Simulation summary

barium vanadium oxide BaV8O21 (P-1)
functional: DFT (r2SCAN)
magnetic moment per formula unit: 0.00 μB

Sr2HfTiO6 (Pc)
functional: DFT (r2SCAN)
magnetic moment per formula unit: 0.00 μB

Ti13Ir8Al9 (R3m)
functional: DFT (r2SCAN)
magnetic moment per formula unit: 0.95 μB

ThTe3 (Cmcm)
functional: r²SCAN+rVV10
magnetic moment per formula unit: 0.00 μB

lenaite (silver iron sulfide)
functional: DFT (r2SCAN)
magnetic moment per formula unit: 0.00 μB

magnesium tungsten nitride MgWN2 (R3m)
functional: DFT (r2SCAN)
magnetic moment per formula unit: 0.00 μB

Bi2Ge3O9 (P63/m)
functional: r²SCANh
magnetic moment per formula unit: 0.00 μB

TaMoO4 (P21/c)
functional: DFT (PBE)
remark: other calculations of this phase find no net moment
magnetic moment per formula unit: 2.95 μB

LiMoO2 (P-1)
functional: DFT (r2SCAN)
magnetic moment per formula unit: 0.00 μB

PtAu3Al4 (R3)
functional: DFT (r2SCAN)
magnetic moment per formula unit: 0.00 μB

V3S5Se (P3m1)
functional: HSE06+D3(BJ)
remark: another spin order may be lower
magnetic moment per formula unit: 3.00 μB

W5Mo3 (P4/mmm)
functional: r²SCAN+rVV10
magnetic moment per formula unit: 0.00 μB